DFT results

r2SCAN+rVV10 predicts that RbTl2ZnCl5 (I4/mcm) has an n-type DOS effective mass of 0.74 m_e, a conduction-band effective DOS at room temperature of 1.6e+19 cm^-3, an energy separation between the two lowest conduction bands of 0.16 eV, a mh of 1.1 m_e, a hole DOS mass mdh of 3.4 m_e and an effective DOS Nv (T = 300 K) of 1.6e+20 cm^-3.
r²SCAN predicts that Ba3FeN3 (P63/m) has an n-type DOS effective mass of 4.1 m_e, a conduction-band effective DOS at room temperature of 2.1e+20 cm^-3, a CB1–CB2 separation within the CBM spin channel of 0.00 eV, a mh of 0.24 m_e, a hole DOS mass mdh of 0.22 m_e and an effective DOS Nv (T = 300 K) of 2.7e+18 cm^-3.